## Fe(110) on TaN-ended TaN(11−21) (ε-TaN structure)
r2SCAN+rVV10 results
work of interfacial separation per unit area: 3.51 J/m2
work of adhesion Wad (at most 2γ_metal): 3.51 J/m2
θc: 76.3 deg
equilibrium interface separation deq: 1.99 angstrom

## La2O2Se (0001) (P-3m1) covered by La2O3 (0001) (P-3m1)
r2SCAN+rVV10 results
interface separation energy: 2.19 J/m2
minimum distance across the interface d_min: 2.38 angstrom
interface dipole (ID): -0.311 eV

## Sr2ZnN2 (110) (I4/mmm) covered by Ta3B2 (100) (P4/mbm)
r2SCAN+rVV10 results
remark: this method failed a lab check: work of separation
interface separation energy: 2.59 J/m2

## I4/mmm Ba4As2O(001) on R-3c CaCO3(10-14)
r2SCAN+rVV10 results
interface separation energy: 0.69 J/m2
minimum distance across the interface d_min: 2.65 angstrom
interface dipole (ID): -0.50 eV

## HgCdTe2 (100) (P-4m2) [zincblende (110)] covered by Sr2Nb2O7 (010) (Cmc21)
r2SCAN+rVV10 results
interface separation energy: 0.23 J/m2
minimum distance across the interface d_min: 3.21 angstrom
interface dipole (ID): 0.20 eV

## ZrSiO4 (100) (I41/amd) covered by WSe2 (0001) (P63/mmc)
r2SCAN+rVV10 results
interface separation energy: 0.385 J/m2
minimum distance across the interface d_min: 3.00 angstrom
interface dipole (ID): -0.184 eV

## TlSe (100) (I4/mcm) covered by Ni2B (110) (I4/mcm)
r2SCAN+rVV10 results
remark: this method failed a lab check: work of separation
interface separation energy: 2.04 J/m2

## ZnSiO3 (010) (C2/c) covered by Hf2S (0001) (P63/mmc)
r2SCAN+rVV10 results
remark: this method failed a lab check: work of separation
interface separation energy: 2.94 J/m2